{"compound": "(104) Cd14TiTe16 surface", "space_group": "#111", "method": "r2SCAN+rVV10", "remark": "may be polar", "surface energy γ [J/m2]": 0.4}
{"compound": "Zr3(AsO4)4(O2)2", "space_group": "P-1", "system": "(010) surface, ending in O over O and O", "method": "DFT-r2SCAN", "surface energy γ [J/m2]": 0.5}